First-principles data

* GaGeTe in R-3m: G₀W₀@HSE06 with spin-orbit coupling E_inv (G0W0, negative for inverted bands) 1.07 eV, energy margin of the topological classification (G0W0) 1.07 eV
* GeAs4Te7 in P-3m1: G₀W₀@HSE06 with spin-orbit coupling E_inv (G0W0, negative for inverted bands) 0.41 eV, energy margin of the topological classification (G0W0) 0.41 eV, persistent inversion energy in the single-shot GW approximation 0.41 eV
* Y2SiTe in R-3m: G₀W₀@HSE06 with spin-orbit coupling E_inv (G0W0, negative for inverted bands) 0.22 eV, energy margin of the topological classification (G0W0) 0.22 eV